DFT results

| Formula | Space group | Theory | Volume of the conventional unit cell (8 atoms) [Å³] |
|---|---|---|---|
| orthorhombic SrNi2Cd | Pmma | r²SCAN | 157.2 |